DFT results

1. monoclinic Br3 Fr6 I2 (space group #12): r²SCAN+rVV10 theoretical band gap 0.00 eV
2. orthorhombic Al1 F5 V1 (space group #71), (001)-oriented surface, 3.8 Å film: HSEsol theoretical band gap 3.26 eV
3. monoclinic Br4 Cl2 Th1 Tl2 (space group #12): HSE06 theoretical band gap 4.36 eV
4. orthorhombic Al2 As3 In1 (space group #44), +1% uniaxial strain along [001]: HSE06@PBE theoretical band gap 1.76 eV